[r2SCAN] tetragonal RhTa2Hf2 (I4/mmm): net moment per formula unit = 0.00 μB
[r2SCAN] rhombohedral BeCu3PtGd (R3m): net magnetic moment = 0.00 μB/formula unit
[r²SCAN+rVV10] orthorhombic ZrScY2Sb2 (Immm): magnetic moment = 0.00 μB per formula unit
[r2SCAN] tetragonal Ni2LaSi2N (I4/mmm): total magnetic moment per formula unit = 0.00 μB
[r2SCAN] Y6AlGe2S14 (P3): total magnetic moment = 0.00 μB per formula unit
[r²SCANh] tetragonal thorium oxide telluride (ThOTe) (P4/nmm): net moment = 0.00 μB/formula unit
[r2SCAN] cubic trivanadium silicide (V3Si) (Fm-3m): net moment = 0.00 μB/formula unit
[r2SCAN] orthorhombic NiRu2Ca3O9 (Cmcm): M_tot per f.u. = 0.00 Bohr magnetons
[HSE12s] tetragonal CoYC (P4_2/mmc) (remark: other calculations of this phase find no net moment): net moment = 2.10 μB/formula unit
[r²SCAN+rVV10] tetragonal Zr3Mg2N5 (I4/mmm): total magnetic moment per formula unit = 0.00 μB
[LDA] orthorhombic Fe5Ge (Cmmm): magnetic moment = 11.16 μB/formula unit
[r2SCAN] hexagonal zirconium disilicide (ZrSi2) (P6_422): magnetic moment per formula unit = 0.00 μB